First-principles data

* SrMo₂Si₂C (P4/mmm, no. 123), neutral hydrogen interstitial, 24-atom cell, from the pure elements: PBEsol defect formation enthalpy ΔH_f 0.14 eV
* andalusite (Al₂SiO₅), nitrogen-for-oxygen substitution, site 4g at 0.42 0.64 0: r2SCAN with HSE06 band edges (remark: further charges may be stable) PL FWHM (300 K, electron capture, initial charge 0) 0.86 eV